DFT results

NiSi on Si(001), with segregated Be by r2SCAN with HSE06 band edges (remark: this method failed its lab check) -> electron injection barrier 0.58 eV, hole injection barrier 0.54 eV
Rb2SI4 in I4/mmm by AM05 -> c33 12.12 GPa, c44 3.51 GPa, Poisson's ratio (Hill) 0.255, polycrystalline longitudinal sound velocity 1.792 km/s, transverse acoustic velocity vT in polycrystalline form 1.028 km/s, Debye temperature from elastic constants 93.60 K
orthorhombic FeCoMn in Pnma, no. 62, uniaxial [010] strain of +1% by PBEsol -> near-Fermi-level density of states (DOS, window half-width ≈ 0.4 eV) 1.248 states/eV per atom, strain energy per atom 1.763 meV per atom, uniaxial stress (+ tensile, − compressive) 5.399 GPa
α-GeSe in Pnma by SCAN -> calculated width of the largest electronic gap close to EF 0.967 eV, calculated energy separation between the highest filled and lowest empty states 0.967 eV; vs lab value: band gap = 1.16 eV (orthorhombic)